DFT results

formula; symmetry; system; measured; method; remark; result
Cu2Al2TeS3; C2; -; -; DFT-HSE06; -; theoretical direct band gap 2.38 eV
C6H4CdNO5P; P21/c; -; -; DFT-HSE06; -; "theoretical direct band gap 3.90 eV; theoretical band-gap energy (incl. SOC) 3.90 eV"
SiSe; Cmc2_1; -; -; DFT-HSE06; -; theoretical direct band gap 0.99 eV
C18H4F4N4S4; P-1; -; -; DFT-HSE06; -; "theoretical direct band gap 2.16 eV; theoretical band-gap energy (incl. SOC) 1.82 eV"
RbLaZnS3; Cmcm; -; -; r2SCAN+rVV10; -; theoretical direct band gap 3.04 eV
KNaNdTaO5; P4/nmm; -; -; DFT-HSE06; 4f levels left out; "theoretical direct band gap 4.97 eV; theoretical band-gap energy (incl. SOC) 4.97 eV; theoretical minimum direct band gap with spin-orbit coupling 4.97 eV"
Zr3WN6; Ia-3; -; -; DFT-HSE06; -; theoretical direct band gap 1.86 eV
La2O2Br; I4/mmm; -; -; r2SCAN+rVV10; -; theoretical direct band gap 0.40 eV
C32H40Cl4N2Pd; P-1; -; -; DFT-HSE06; -; "theoretical direct band gap 3.56 eV; theoretical band-gap energy (incl. SOC) 3.49 eV"
RbBa2NpO5; Immm; -; -; r2SCAN+U; -; "theoretical direct band gap 1.92 eV; theoretical band-gap energy (incl. SOC) 1.66 eV"
LaBO3; Ama2; -; -; DFT-HSE06; -; "theoretical direct band gap 6.43 eV; theoretical band-gap energy (incl. SOC) 5.91 eV"
LaAgTiO4; P4/nmm; -; -; DFT-HSE06; -; "theoretical direct band gap 3.30 eV; theoretical band-gap energy (incl. SOC) 3.03 eV"
SrBi2Mo4O16; C2/c; -; -; DFT-HSE06; -; theoretical direct band gap 3.81 eV
Nb3F7; Cmce; -; -; DFT-HSE06; -; "theoretical direct band gap 1.87 eV; theoretical band-gap energy (incl. SOC) 1.84 eV"
Sn3SeS2; Pnma; -; -; DFT-HSE06; -; theoretical direct band gap 1.20 eV
BaIr4In2Sn4; I-42m; -; -; DFT-r2SCAN; -; "theoretical direct band gap 0.41 eV; theoretical band-gap energy (incl. SOC) 0.00 eV"
CuFeSe2; P-42m; -; -; DFT-HSE06; -; theoretical direct band gap 1.58 eV
Tl3OI; P6_3/mmc; -; -; DFT-HSE06; -; "theoretical direct band gap 1.83 eV; theoretical band-gap energy (incl. SOC) 1.59 eV; theoretical minimum direct band gap with spin-orbit coupling 1.59 eV"
Ni5O8; C2/m; -; -; r2SCAN+U; -; theoretical direct band gap 1.30 eV
defect chalcopyrite HgGa2Se4; -; structure relaxed with r2SCAN+rVV10; smallest direct gap 1.95 eV (thiogallate, 300 K, optical); G₀W₀@HSE06; -; theoretical direct band gap 2.32 eV
Ba4Bi2S; I4/mmm; -; -; DFT-HSE06; -; "theoretical direct band gap 1.00 eV; theoretical band-gap energy (incl. SOC) 0.54 eV; theoretical minimum direct band gap with spin-orbit coupling 0.54 eV"
C21H14O2Se; P1; -; -; r2SCAN+rVV10; -; theoretical direct band gap 2.44 eV
Nd3SbO7; Cmcm; -; -; DFT-HSE06; 4f levels left out; "theoretical direct band gap 4.89 eV; theoretical band-gap energy (incl. SOC) 4.62 eV; theoretical minimum direct band gap with spin-orbit coupling 4.87 eV"
BAsO3; Cc; -; -; DFT-HSE06; -; theoretical direct band gap 6.37 eV
HfAl8C7; R-3m; -; -; DFT-HSE06; -; "theoretical direct band gap 1.29 eV; theoretical band-gap energy (incl. SOC) 0.53 eV"
BaCa2MgSi2O8; P-3; -; -; DFT-HSE06; -; "theoretical direct band gap 7.07 eV; theoretical band-gap energy (incl. SOC) 6.95 eV"
CsN2H5S2O6; P2_12_12_1; -; -; DFT-HSE06; -; "theoretical direct band gap 7.09 eV; theoretical band-gap energy (incl. SOC) 7.09 eV"
C14H12BrNO2; Pc; -; -; DFT-HSE06; -; "theoretical direct band gap 2.89 eV; theoretical band-gap energy (incl. SOC) 2.89 eV"
Ba4B11O20F; Cmc2_1; r2SCAN-optimized structure; -; mTASK; -; theoretical direct band gap 8.30 eV
RuOsAl4; F222; -; -; DFT-HSE06; -; "theoretical direct band gap 1.89 eV; calculated density 8.07 g cm⁻³; E_compound − E_competing phases 7 meV atom⁻¹"
C22H24Cl2Cu2F2N4O12; P-1; -; -; DFT-HSE06; -; theoretical direct band gap 3.15 eV
K4Na2BiSb; P-6m2; -; -; r2SCAN+rVV10; -; "theoretical direct band gap 0.57 eV; theoretical band-gap energy (incl. SOC) 0.15 eV"